We ran DFT-r2SCAN on a chemically disordered alloy of BP₁₋ₓAsₓ (x = 0.508) in F4̄3m and found that its mean first-shell distance R for B–P pairs is 1.98 angstrom and its mean first-shell distance R for B–As pairs is 2.06 angstrom.

We ran DFT-HSE06 on a F_O center in MgNb₂O₆ (magnesium niobate) in Pbcn (8d: 0.08, 0.12, 0.59) and found that its ε(0/+1) − Ev is 3.86 eV, its Ec − ε(0/+1) is 1.45 eV, its ε(-1/0) − Ev is 4.20 eV and its Ec − ε(-1/0) is 1.11 eV.

We ran PBEsol+DMFT on a thin (001)-oriented layer of Pd₄Ni (thickness ≈ 9 Å, indexed as {100} in the underlying cubic cell, Li substituted for the outermost Pd) and found that its max. long-lived d moment (PM state) is 0.627 Bohr magnetons, its largest instantaneous d-shell magnetic moment is 1.034 Bohr magnetons and its mass enhancement factor is 3.466.

We ran r2SCAN+rVV10 shifted to the HSE06 gap on KTlPuCl₆ in P3̄1c and found that its static index of refraction (electronic only) is 1.82, its ε∞ is 3.31, its refractive index at 589 nm is 1.96, its birefringence in the long-wavelength limit is 0.052, its birefringence Δn at 589 nm is 0.076 and its direct absorption onset at α = 1 μm⁻¹ is 2.16 eV.

When CsBi(SO4)2 in R-3 is calculated with DFT-r2SCAN, the EFG Vzz (Cs) is 6.25 ×10²¹ V/m², the Cs quadrupolar asymmetry parameter ηQ is 0.00, the magnitude of CQ(Cs) is 0.518 MHz, the highest pure quadrupole resonance frequency of cesium is 0.111 MHz, the EFG Vzz (Bi) is -1.88 ×10²¹ V/m² and the Bi quadrupolar asymmetry parameter ηQ is 0.00.

When electrons in the conduction band of YAg₂SbS₄ in P2/m is calculated with HSE06 + SOC, the maximum PF/τ at 300 K with a Seebeck coefficient of at least 100 μV/K in magnitude is 5.5 ×10¹⁰ W/(m K² s) and the maximum PF/τ at 600 K with a Seebeck coefficient of at least 100 μV/K in magnitude is 38 ×10¹⁰ W/(m K² s).

When HgIn₄Te₃ in P2/c is calculated with r2SCAN+rVV10, the mean atoms-in-molecules (AIM) basin volume for Hg is 30.1 Å3, the mean atoms-in-molecules (AIM) basin volume for In is 23.5 Å3 and the mean atoms-in-molecules (AIM) basin volume for Te is 36.6 Å3.

When Cu₂AlCrO₄ in P3̄m1 is calculated with r2SCAN+U, the electron mass m* in the basal (ab) plane is 2.2 m_0 and the me* along c is 0.95 m_0.

We ran r2SCAN+rVV10 on TlTbP2Se6 in P21 and found that its volume is 25.9 Å3/atom.

When Cs₂RbInSb₂ in Ibam is calculated with r2SCAN+rVV10, the avg. Bader charge (Cs) is 0.70 e, the avg. Bader charge (Rb) is 0.70 e, the avg. Bader charge (In) is 0.40 e and the avg. Bader charge (Sb) is -1.25 e.

When Nb₄CuSi in P4/mcc is calculated with DFT-r2SCAN, the electron–phonon coupling constant λ is 0.67, the Σλ_ν/λ for the three lowest phonon branches (ν = 1–3) is 23 %, the superconducting transition temperature is 4.2 K, the Tc (anisotropic) is 4.5 K, the Tc^McMillan is 4.5 K and the Tc^AD is 4.6 K.

When the trigonal titanium diselenide (0001)/zinc-blende zinc telluride (110) interface is calculated with r2SCAN+rVV10 (remark: this method failed a lab check: work of separation), the work per unit area to separate the interface into two free surfaces is 0.202 J/m^2.

We ran r2SCAN+rVV10 shifted to the HSE06 gap on K₄Er₃TmTe₈ in R3̄m (remark: 4f levels left out) and found that its calculated absorption onset energy minus bandgap is 1.03 eV, its direct absorption onset at α = 10 μm⁻¹ is 3.02 eV, its direct absorption coefficient at 589 nm is 0.00 per μm and its limiting efficiency of a 0.5-micrometre-thick solar cell based on the direct absorption spectrum is 3.1 %.

When Mg₂PtPd in P4/mmm is calculated with DFT-PBEsol, the lowest Γ-point phonon frequency excluding acoustic modes (imaginary reported as negative) is 96.32 cm⁻¹.

We ran DFT-r2SCAN on MgInAlO₄ in R3m and found that its electron effective mass m* is 0.33 m_0.

We ran DFT-r2SCAN on SrAl2C2 in P-3m1 and found that its hull distance is 0.0 meV/atom, its energy of cohesion is 5.07 eV per atom and its D_calc is 3.89 g/cm3.

When SnTaS₂ in P6̄m2 is calculated with DFT-r2SCAN, the σ_abs/V for a small spherical nanoparticle in water at λ = 400–700 nm is 20 μm²/μm³ and the σ_abs/V for a small spherical nanoparticle in water at λ = 700–1350 nm is 6.2 μm²/μm³.

When Ag₂HgSiSe₂S₂ in Fmm2 is calculated with r2SCAN shifted to the HSE06 gap, the refractive index at 589 nm for light polarized along a is 2.86, the index of refraction for b-polarized light (589 nm) is 3.13 and the refractive index n in the crystallographic c direction at λ = 589 nm is 2.89.

When Ca3GeS4 in Pmm2 is calculated with DFT-r2SCAN, the vibrational frequency with the highest IR intensity is 242 cm⁻¹, the IIR of the strongest band is 869 km/mol, the total IR intensity is 4472 km/mol and the highest infrared-active longitudinal optical mode frequency is 332 cm⁻¹.

When Sr₂In₇Ge in P4̄m2 is calculated with DFT-r2SCAN, the σ_abs/V for a small spherical nanoparticle in water at λ = 400–700 nm is 11 μm²/μm³ and the σ_abs/V for a small spherical nanoparticle in water at λ = 700–1350 nm is 4.3 μm²/μm³.

When Zn on Sr's site in Sr2ZnS3 in Pnma (site 4c at 0.24 0.25 0.96, in the growth that favours it most) is calculated with r2SCAN with HSE06 band edges (remark: further charges may be stable), the formation energy (EF = Eg/2) is 1.35 eV.

When C₄H₃O₂N₂I in P2₁ is calculated with r2SCAN+rVV10, the energy spacing of the two uppermost valence bands is 0.00 eV.

We ran DFT-r2SCAN on V_Si–Hᵢ in α-quartz silica (remark: v_Si–H_i(-1) may not be converged; the host may rearrange around v_Si(-2)) and found that its Eb for V_Si′′ + Hᵢ• -> (V_Si-Hᵢ)′ (positive if bound) is 4.64 eV.

We ran DFT-HSE06 on In on Cd's site in MgCdO2 in R3m and found that its ε(0/+1) − Ev is 2.11 eV and its Ec − ε(0/+1) is 0.06 eV.

When Nb₅CN₄ in R3̄m is calculated with PET-OMat-S (machine-learned potential), the bulk modulus B0 is 275 GPa.

When a F_Se center in beta-silver bismuth selenide is calculated with DFT-HSE06, the ε(0/+1) − Ev is 0.72 eV and the Ec − ε(0/+1) is 0.00 eV.

When RbSmO2 in R-3m (at 300 K) is calculated with DFT-r2SCAN, the κph ∥ a is 7.8 W/m·K, the b-direction phonon thermal conductivity kph is 7.8 W/m·K and the LTC along the c-axis is 3.4 W/m·K.

We ran DFT-r2SCAN on the (210) face of anglesite (lead sulfate) in Pnma (outermost layer O, subsurface O and PbSO₂, from the bulk band edges) and found that its E_vac − E_CBM is 3.10 eV.

We ran DFT-r2SCAN on La₂PtO₄ in I4/mmm and found that its shear modulus of elasticity is 64.9 GPa, its E-modulus is 169 GPa, its lateral contraction ratio ν is 0.30, its D_calc is 8.50 g/cm3, its bulk modulus B is 135 GPa and its A^U is 1.2.

We ran HISS+SOC on BeZnGe₂N₄ in I4̄ (at 1.5 GPa) and found that its calculated Eg is 4.76 eV.

When recoil-free γ-ray resonance absorption by iridium-193 in Ca₂Ir₄GaP₃ in P4̄m2 is calculated with DFT-r2SCAN, the mean IS (vs. metallic Ir) is 0.04 mm/s.

We ran r2SCAN+rVV10 on EuAg₂GeSe₄ in I222 and found that its energy offset ΔE to the next same-spin valence band is 0.09 eV.